DFT results

Cs4Sn3PbSb4 (space group P3m1) (-2.4% biaxial strain in the (10-10) plane, other dimensions held) was studied in DFT (r2SCAN), where its strain energy equals 8.312 meV per atom and its average in-plane normal stress (+ tensile, − compressive) equals -1.398 GPa.
Within r2SCAN with HSE06 band edges, the Mg vacancy in calcite-type magnesium carbonate (remark: further charges may be stable) is found to have a ZPL of the conduction-band-to-defect transition (initial charge state -1) of 4.41 eV, a relaxation energy E_rel (electron capture, initial charge -1) of 1.35 eV, an avg. phonon energy (e⁻ capture at q = -1) of 113 meV, a lower bound on the Huang–Rhys factor S for electron capture in charge state -1 of 12.0, a classical electron capture barrier ΔEb (initial charge -1) of 1.72 eV and a photoluminescence peak energy for radiative recombination of a conduction-band electron with the defect in charge state -1 of 3.06 eV.
Within DFT (PBEsol), Pd2PtFeMn2 (space group P4mm) (remark: not the ground state) is found to have a net magnetization of 1.99 μ_B/atom.
Within r2SCAN+SOC, K2CdTe2O6 (space group R-3m) is found to have a valence-band spin splitting Δv of 0.00 meV, a valence-band linear Rashba/Dresselhaus spin-splitting coefficient of 0.00 eV Å, a conduction band spin-splitting energy of 0.00 meV and a conduction band spin splitting parameter αc of 0.00 eV Å.
In the lab, Ge (diamond, Fd-3m) shows a work function of 5 eV. Within DFT (r2SCAN), a (10-11) slab of lonsdaleite germanium (Ge-terminated, with Ge beneath) is found to have an electron work function of 4.92 eV.
Within hybrid DFT (HSE06), MoW3Se6S2 (space group P3m1) is found to have a high-frequency dielectric constant of 11.4, a refractive index n of 3.38, a n_max − n_min of 1.326, a reflectance R (hν < Eg) of 0.295 and an electronic polarizability volume of 44.4 Å³ per formula unit.
Within r2SCAN+rVV10, a (11-20) slab of In4HgP4S (space group R3m) (In4HgP4S-terminated, with In4HgP4S beneath) is found to have an isotropic part of the surface stress tensor (positive for tension) of 0.4 N/m.
Within DFT (r2SCAN), Eu3WO9B (space group P63) is found to have a saturation magnetization of 1.22 T.
PuSr2CsO5 (space group Immm) was studied in DFT (r2SCAN), where its energy above the convex hull equals 3 meV per atom, its cohesive energy (E_coh) equals 5.30 eV atom⁻¹, its density equals 6.41 g/cm³ and its heat of formation with spin-orbit effects included equals -2.915 eV atom⁻¹.
Na3MnIn3Br8 (space group R-3m) was studied in r2SCAN+U+rVV10 shifted to the HSE06 gap, where its long-wavelength refractive index equals 1.99, its high-frequency dielectric constant equals 3.97, its real part of the complex refractive index at 589 nm equals 2.08, its long-wavelength birefringence equals 0.094, its birefringence at 589 nm equals 0.103 and its Abbe's number equals 14.
Within r2SCAN+rVV10 shifted to the HSE06 gap, CdAg2GeTeSe3 (space group Cm) is found to have a b-axis refractive index at 589 nm of 2.68, an index of refraction at 4° to the a-axis for a wavelength of 589 nm of 3.27 and a n (λ = 589 nm, E nearly ⊥ ab) of 3.44.
Within r2SCAN+rVV10, hafnium tritelluride (HfTe3) (space group Cmcm) is found to have a 450 nm reflectance of 30 %, a 550 nm reflectance of 37 %, a 633 nm reflectance of 40 % and a 650 nm reflectance of 41 %.
Within DFT (r2SCAN), A-type europium sesquioxide is found to have a basal-plane hole effective mass of 2.6 m0 and a c-axis hole effective mass of 3.7 m0.
Within DFT (r2SCAN), InIrGe (space group P4/nmm) is found to have an average partial charge on iridium by Bader partitioning of -1.20 e, an average partial charge on indium by Bader partitioning of 0.63 e and an average partial charge on germanium by Bader partitioning of 0.58 e.
A F-for-S substitution in olivine-type SnMg2S4 (site 8d at 0.17 0.5 0.24, in the growth that favours it most) was studied in r2SCAN with HSE06 band edges (remark: further charges may be stable), where its E_f(q = +1, EF = E_VBM) equals 0.06 eV, its E_f(q = 0, EF = E_VBM) equals 1.99 eV and its E_f(q = -1, EF = E_VBM) equals 3.84 eV.
Within r2SCAN+rVV10, amorphous (TiO2)0.857(Bi2O3)0.143 (remark: a learned potential made the glass) is found to have an amorphous limit of thermal conductivity (Cahill–Pohl) at 300 K of 0.94 W/mK, a Cahill–Pohl κ_min in the high-temperature limit of 1.1 W/mK, a P-wave velocity VP of 4.93 km/s and a vT of 2.64 km/s.
the ZnCl2(010) [Pna21]/InGaO3(10-10) [P63/mmc] heterojunction was studied in r2SCAN+rVV10 with HSE06 band edges, where its valence band offset of the film with respect to the substrate equals -0.821 eV and its conduction band offset of the film with respect to the substrate equals 1.45 eV.
Within r2SCAN+rVV10, ZrTe2S (space group P21/m) (remark: metallic, and in good metals electrons carry most of the heat) is found to have a K/μ of 1.64, a longitudinal wave velocity of 2.85 km/s, a vt of 1.65 km/s, an average sound velocity of 1.84 km/s, a Debye temperature of 181 K and a minimum lattice thermal conductivity of 0.38 W/mK.
Within r2SCAN with HSE06 band edges, the Y vacancy in cubic double perovskite barium yttrium tantalate (in the growth that favours it most) (remark: The perfect crystal gains by a distortion that a defect or a carrier set off in another calculation, so it is probably unstable at 0 K, and these numbers are for the undistorted form) is found to have a defect formation enthalpy with the Fermi energy at midgap of 0.29 eV.
monoclinic CaSi2O5 was studied in DFT (r2SCAN), where its shortest Si–O bond length equals 1.63 Å and its shortest Ca–O bond length equals 2.26 Å.
Within DFT (r2SCAN), sodium phosphate monobasic (NaH2PO4) (space group P21/c) is found to have an energy separation between the two highest valence bands of 0.00 eV.
Within DFT (r2SCAN), Ga4CuPtY2 (space group Amm2) is found to have an intraband plasma frequency of 3.32 eV, a root-mean-square Fermi velocity of 5.24 ×10⁵ m/s, a ρ0λ product of 25.5 ×10⁻¹⁶ Ω m², a smallest principal plasma frequency of 2.57 eV, a max. plasma freq. of 3.80 eV and a resistivity–mean free path product along the best axis of 19.5 ×10⁻¹⁶ Ω m².
Within DFT (r2SCAN), BaCdAs2O7 (space group P-1) is found to have a Ba-projected mean phonon frequency of 96 1/cm, a Cd-projected mean phonon frequency of 118 1/cm, an As-projected mean phonon frequency of 322 1/cm and an O-projected mean phonon frequency of 445 1/cm.
Within DFT (r2SCAN), Ca2InGa6 (space group P-3m1) is found to have an imaginary dielectric function ε2 (interband only) at 0.5 eV of 132, an imaginary dielectric function ε2 (interband only) at 0.75 eV of 86, an imaginary dielectric function ε2 (interband only) at 1 eV of 53, an imaginary dielectric function ε2 (interband only) at 1.25 eV of 34, an imaginary dielectric function ε2 (interband only) at 1.5 eV of 33 and an imaginary dielectric function ε2 (interband only) at 2 eV of 26.
Al9Co3Si (space group P63/mmc) was studied in DFT (r2SCAN), where its Co 3d partial density of states at the Fermi level per eV per Co atom equals 0.33, its Al 3p partial density of states at the Fermi level per eV per Al atom equals 0.14 and its Si 3p partial density of states at the Fermi level per eV per Si atom equals 0.13.
Zn4Rh3Mg (space group P4/mmm) was studied in DFT (r2SCAN), where its bulk resistivity times mean free path along the axis where the product is largest equals 28.9 ×10⁻¹⁶ Ω m².
Within DFT (r2SCAN), Mn2Rb3Cl8 (space group C2/m) is found to have a T_MFA of 157 K, an asymptotic Curie temperature of 155 K and a magnon band width of 33 meV.
Within DFT (r2SCAN), Zn3Ge3P3SbAs2 (space group Cm) is found to have an enthalpy of formation of -0.19 eV atom⁻¹.
Within DFT (r2SCAN), ordered Hf0.5Zr0.5Nb (space group Cmm2) is found to have a N(EF) including spin-orbit coupling of 1.37 per eV per atom and a SOC-corrected cohesive energy of 5.98 eV atom⁻¹.
HfNi4Al3 (space group P4/mmm) was studied in DFT (r2SCAN), where its hafnium 5d occupation number per atom equals 3.2, its centroid of the occupied Hf 5d PDOS (EF = 0) equals -3.30 eV, its nickel 3d occupation number per atom equals 8.9, its centroid of the occupied Ni 3d PDOS (EF = 0) equals -2.41 eV, its aluminum 3p occupation number per atom equals 2.5 and its centroid of the occupied Al 3p PDOS (EF = 0) equals -4.11 eV.
Within DFT (r2SCAN), Au2PbS4 (space group I41/a) is found to have a basal-plane hole effective mass of 1.0 m0 and a c-axis hole effective mass of 3.3 m0.
CuNi4La2Ge3 (space group P-4m2) was studied in DFT (r2SCAN), where its real relative permittivity (n² − k²) at 633 nm equals -3.4 and its Im(ε) at 633 nm equals 18.